{"compound": "PdNiCo", "space_group": "C2/m, #12", "method": "r2SCAN meta-GGA", "volume of the conventional unit cell [Å³]": 146.6, "number of atoms in the cell": 12}
{"compound": "HfSi3O8", "space_group": "C2/m, #12", "method": "PET-OMat-S (machine-learned potential)", "unit cell volume [Å³]": 218.4, "number of atoms in the cell": 24}